{"compound": "CuSrAsF", "space_group": "P4/nmm", "method": "PET-MAD-S 1.6 (machine-learned potential)", "bulk modulus [GPa]": 69}
{"compound": "AlCuNiSc", "space_group": "F4̄3m", "method": "GGA-PBEsol", "bulk modulus [GPa]": 131}
{"compound": "9R-RuBaO₃", "space_group": "R3̄m", "method": "r²SCAN", "bulk modulus [GPa]": 115}
{"compound": "Ta₃TiC₂As₂", "space_group": "P3m1", "method": "r²SCAN", "bulk modulus [GPa]": 219}
{"compound": "AlLa₃O", "space_group": "Pm3̄m", "method": "r²SCAN", "bulk modulus [GPa]": 71}
{"compound": "Zr₃HfCN₃", "space_group": "Pm3̄m", "method": "r²SCAN", "bulk modulus [GPa]": 261}
{"compound": "Ca5Ge2P6", "space_group": "Pbam", "method": "r²SCAN", "bulk modulus [GPa]": 56}
{"compound": "Ga₃BNSb₃", "space_group": "Amm2", "method": "r²SCAN", "bulk modulus [GPa]": 74}
{"compound": "ZnPd₁₂La₄", "space_group": "Im3̄m", "method": "r²SCAN", "bulk modulus [GPa]": 120}
{"compound": "Ir₂YP", "space_group": "I4₁/amd", "method": "r²SCAN", "bulk modulus [GPa]": 199}
{"compound": "NaSbSeTe", "space_group": "R3m", "method": "PET-OMAD-S (machine-learned potential)", "bulk modulus [GPa]": 31}
{"compound": "AgRhCs₂H₆", "space_group": "P3̄m1", "method": "r²SCAN", "bulk modulus [GPa]": 21}
{"compound": "KRb₄H₅", "space_group": "R3̄m", "method": "PET-OMat-S (machine-learned potential)", "bulk modulus [GPa]": 11}
{"compound": "Y5IrTe4", "space_group": "I4/mmm", "method": "r2SCAN+rVV10", "bulk modulus [GPa]": 65}
{"compound": "NbHfCN", "space_group": "P6̄m2", "method": "PET-MAD-S 1.6 (machine-learned potential)", "bulk modulus [GPa]": 256}
{"compound": "VNiCuO₄", "space_group": "Cmcm", "method": "r2SCAN+rVV10", "bulk modulus [GPa]": 156}